Calculated properties

formula; symmetry; theory; result
Al4NP2As; Pm, #6; SOGGA11; "cell volume V 142.7 Å³; number of atoms in the cell 8"
TaVO4; I41md, #109; r2SCAN+U; "cell volume V (24 atoms) 266.4 Å³; volume per atom 11.10 Å³"